Calculated properties

Crystal	Symmetry	Theory	States at the Fermi level [per eV per atom]
IrIn3	Pnma	r²SCAN	0.37
Mo$_6$WTa$_2$	C2/m	r²SCAN	0.46